compound	symmetry	theory	r2SCAN+U most negative phonon frequency (0 if no imaginary modes) [cm^-1]	maximum phonon frequency (r2SCAN+U) [cm^-1]	average phonon frequency (r2SCAN+U) [cm^-1]	first phononic bandgap edge ratio f_upper/f_lower from r2SCAN+U (1 when there is no gap)	zero-point energy (r2SCAN+U) [meV atom⁻¹]	vibrational contribution to the entropy at T = 298 K from r2SCAN with a Hubbard U correction [J/(mol K)]
hexagonal FeInO3	No. 194	harmonic phonons (r2SCAN+U, with PBEsol+U's Born charges)	0	661	346	1	64.4	95.0